Computed values

Q: What does PET-OMat-S (machine-learned potential) give for CuMnOS (space group Pm) (remark: doubtful)?
A: The unit cell volume (4 atoms) is 59.03 Å³.

Task: estimate the r2SCAN-L result for Au3TeO3F3 (space group R3).
Answer: cell volume V (hexagonal axes) 489.8 Å³ and number of formula units Z 3

Q: What does r2SCAN+rVV10 give for TiPdGe (space group P-62m)?
A: The unit cell volume is 138.6 Å³ and the number of atoms in the cell is 9.

Q: What does WC give for ScSbO4 (space group Cmmm)?
A: The unit cell volume (12 atoms) is 141.6 Å³.